Computed values

ordered AgAlTe₀.₅S₁.₅ (C2, monoclinic), Vac_Ag defect; DD-RSH-CAM (remark: further charges may be stable); acceptor ionization energy (0/-): 0.59 eV; E_CBM - E(0/-): 2.52 eV